Computed values

## Ga6AgY (space group P4/mmm, no. 123)
r2SCAN results
optical dielectric constant (real part, 633 nm): -2.3
imaginary part of the dielectric function at 633 nm: 27

## RhLi4H5 (space group I4/mmm, no. 139)
r2SCAN results
optical dielectric constant (real part, 633 nm): -1.5
imaginary part of the dielectric function at 633 nm: 2.2

## Ca2Pd2Hg (space group Immm)
r2SCAN results
optical dielectric constant (real part, 633 nm): -5.2
imaginary part of the dielectric function at 633 nm: 11

## NiMoTi2 (space group P4/mmm, no. 123)
r2SCAN results
optical dielectric constant (real part, 633 nm): 8.1
imaginary part of the dielectric function at 633 nm: 34

## La12AgAl3 (space group P4/mmm)
r2SCAN results
optical dielectric constant (real part, 633 nm): -15
imaginary part of the dielectric function at 633 nm: 28

## GaAu2AgSr (space group I-4m2, no. 119)
r2SCAN results
optical dielectric constant (real part, 633 nm): -16
imaginary part of the dielectric function at 633 nm: 14

## Pd12Y3Ca (space group P4/mmm, no. 123)
r2SCAN results
optical dielectric constant (real part, 633 nm): 11
imaginary part of the dielectric function at 633 nm: 13

## YCa4Se5 (space group I4/mmm, no. 139)
r²SCAN+rVV10 results
optical dielectric constant (real part, 633 nm): 3.4
imaginary part of the dielectric function at 633 nm: 0.51

## Ti6NS2 (space group C2/m)
r2SCAN results
optical dielectric constant (real part, 633 nm): -0.96
imaginary part of the dielectric function at 633 nm: 23

## PdPt2Se4 (space group Fd-3m)
r2SCAN results
optical dielectric constant (real part, 633 nm): 1.6
imaginary part of the dielectric function at 633 nm: 25

## PtY8Se4S3 (space group R-3m, no. 166)
r2SCAN results
optical dielectric constant (real part, 633 nm): -1.5
imaginary part of the dielectric function at 633 nm: 6.2

## antiperovskite GaCo3N
r2SCAN results
optical dielectric constant (real part, 633 nm): 2.8
imaginary part of the dielectric function at 633 nm: 19

## Ba4Sb2F (space group I4/mmm, no. 139)
r²SCAN+rVV10 results
optical dielectric constant (real part, 633 nm): 11
imaginary part of the dielectric function at 633 nm: 2.4

## AuAg4Ca5 (space group P4/mmm, no. 123)
r2SCAN results
optical dielectric constant (real part, 633 nm): -9.1
imaginary part of the dielectric function at 633 nm: 8.4

## Rh6LaGeSb3 (space group P-6m2, no. 187)
r2SCAN results
optical dielectric constant (real part, 633 nm): 8.5
imaginary part of the dielectric function at 633 nm: 23

## SnPd5Ca2 (space group I4mm, no. 107)
r2SCAN results
optical dielectric constant (real part, 633 nm): -8.0
imaginary part of the dielectric function at 633 nm: 18

## GaRu2Ge (space group Fm-3m, no. 225)
r2SCAN results
optical dielectric constant (real part, 633 nm): 7.1
imaginary part of the dielectric function at 633 nm: 7.8

## AgPd6Ti (space group P4/mmm, no. 123)
r2SCAN results
optical dielectric constant (real part, 633 nm): -5.5
imaginary part of the dielectric function at 633 nm: 40

## RhNiScSi3 (space group I4/mmm, no. 139)
r2SCAN results
optical dielectric constant (real part, 633 nm): -0.84
imaginary part of the dielectric function at 633 nm: 19

## InZn6Mg6 (space group Immm, no. 71)
r2SCAN results
optical dielectric constant (real part, 633 nm): -34
imaginary part of the dielectric function at 633 nm: 16

## Tm4Zn5Ge6 (space group Cmc21)
r2SCAN results
optical dielectric constant (real part, 633 nm): 17
imaginary part of the dielectric function at 633 nm: 23

## Pt9Ti2Zr (space group P4/mmm, no. 123)
r2SCAN results
optical dielectric constant (real part, 633 nm): 24
imaginary part of the dielectric function at 633 nm: 41

## RhGeSb (space group P21/c, no. 14)
r2SCAN results
optical dielectric constant (real part, 633 nm): 8.3
imaginary part of the dielectric function at 633 nm: 14

## Pt2La3 (space group R-3m, no. 166)
r²SCAN+rVV10 results
optical dielectric constant (real part, 633 nm): -9.0
imaginary part of the dielectric function at 633 nm: 14

## LaMgSb2 (space group P4/nmm)
r²SCAN+rVV10 results
optical dielectric constant (real part, 633 nm): 6.0
imaginary part of the dielectric function at 633 nm: 8.2

## Ir3RuO8 (space group Immm, no. 71)
r2SCAN results
optical dielectric constant (real part, 633 nm): -1.3
imaginary part of the dielectric function at 633 nm: 4.5

## Ta4Ru5Ga (space group P4/mmm)
r2SCAN results
optical dielectric constant (real part, 633 nm): 13
imaginary part of the dielectric function at 633 nm: 22

## CoMn2 (space group I4/mmm, no. 139)
r2SCAN results
optical dielectric constant (real part, 633 nm): 8.5
imaginary part of the dielectric function at 633 nm: 21

## Zn3MgCa4 (space group R-3m, no. 166)
r2SCAN results
optical dielectric constant (real part, 633 nm): -3.6
imaginary part of the dielectric function at 633 nm: 12

## AlMg5Ca6 (space group Immm, no. 71)
r2SCAN results
optical dielectric constant (real part, 633 nm): -6.0
imaginary part of the dielectric function at 633 nm: 12

## La2SeS (space group R-3m, no. 166)
r²SCAN+rVV10 results
optical dielectric constant (real part, 633 nm): -2.7
imaginary part of the dielectric function at 633 nm: 2.2

## Hf3ScC4 (space group P2/c, no. 13)
r2SCAN results
optical dielectric constant (real part, 633 nm): -2.7
imaginary part of the dielectric function at 633 nm: 12